Computed values

* Ta3Nb5 in P4/mmm: PET-MAD-S 1.6 (machine-learned potential) K_0 116 GPa
* TaWMo4Al2 in R-3m: PBEsol K_0 226 GPa
* ordered Sn0.5Ge0.5Se0.5Te0.5 in R3m, No. 160: PBEsol K_0 44 GPa
* CsCN5O2 in Cc, No. 9: SevenNet-0 (machine-learned potential) K_0 11 GPa
* Sc3Hf in P2_1/m, No. 11: PET-OMAD-S (machine-learned potential) K_0 57 GPa
* Sc2FeSnSi in C2/m, No. 12: r2SCAN K_0 93 GPa
* MgYCu2 in Fm-3m, No. 225: PET-MAD-S 1.6 (machine-learned potential) K_0 65 GPa
* ScPt7Si2 in I4/mmm, No. 139: r2SCAN K_0 223 GPa